r2SCAN+rVV10 gives Hf$_{2}$RuIr (Fm$\bar{3}$m) a volume of the unit cell (16 atoms) of 270.7 Å³.

mBEEF predicts that MgTiTeO$_{6}$ (P312) has a unit cell volume (Z = 1) of 101.2 Å³.

PET-OMAD-S+D3(BJ) (machine-learned potential) gives sodium oxide (Na$_{2}$O) (Pn$\bar{3}$m) a cell volume V (6 atoms) of 120.5 Å³ and a volume per atom of 20.09 Å³.

revPBE+D3(BJ) predicts that η-AuSn$_{4}$ (Ccce) has a unit-cell volume (Z = 4) of 498.6 Å³ and a volume per atom of 24.93 Å³.